| crystal | symmetry | method | result |
|---|---|---|---|
| KLiCrCl₆ | C2 | r2SCAN+U+rVV10 | hole mass (along b) 3.4 m_e; hole mass (at 8° from a) 8.0 m_e; hole mass (at 8° from the normal to the ab plane) 32 m_e |
| Tl₂Te₃ (dithallium tritelluride) | C2/c | r2SCAN+rVV10 | hole mass (at 3° from [10−1]) 0.18 m_e; hole mass (at 23° from the normal to the ab plane) 0.80 m_e; hole mass (along b) 0.81 m_e |
| LiUBr₅ | C2/c | r2SCAN+U | hole mass (at 4° from [101]) 2.4 m_e; hole mass (along b) 17 m_e; hole mass (at 5° from [10−1]) 22 m_e |
| FrBaNbS₄ | P2₁/m | r2SCAN+rVV10 | hole mass (along b) 0.69 m_e; hole mass (at 2° from a) 3.0 m_e; hole mass (at 2° from the normal to the ab plane) 25 m_e |
| C₁₃H₁₈N₆O | P1̄ | r2SCAN+rVV10 | hole mass (at 7° from a) 5.0 m_e; hole mass (at 15° from the normal to the ab plane) 15 m_e |
| MgGaVO₄ | Imma | r2SCAN+U | hole mass (along c) 3.6 m_e; hole mass (along a) 7.2 m_e; hole mass (along b) 10 m_e |
| K2SbB3O8 | P21/c | r2SCAN meta-GGA | hole mass (at 4° from the normal to the bc plane) 23 m_e; hole mass (along b) 29 m_e |
| Mn2AtBr3 | P-3m1 | r2SCAN+U+rVV10 | hole mass (in the ab plane) 0.99 m_e |
| Cu₂CdSiSe₃S | Cm | r2SCAN meta-GGA | hole mass (at 5° from the normal to the bc plane) 0.59 m_e; hole mass (along b) 0.95 m_e; hole mass (at 5° from c) 1.4 m_e |
| RbGaGeSe₃ | Cmcm | r2SCAN+rVV10 | hole mass (along c) 0.16 m_e; hole mass (along a) 0.47 m_e; hole mass (along b) 1.1 m_e |
| RbAcSnS₄ | P2₁/m | r2SCAN+rVV10 | hole mass (along b) 0.27 m_e; hole mass (along a) 3.9 m_e; hole mass (normal to the ab plane) 19 m_e |
| C₆H₁₇Cl₃GeO₂P₂ | P1̄ | r2SCAN+rVV10 | hole mass (along b) 24 m_e |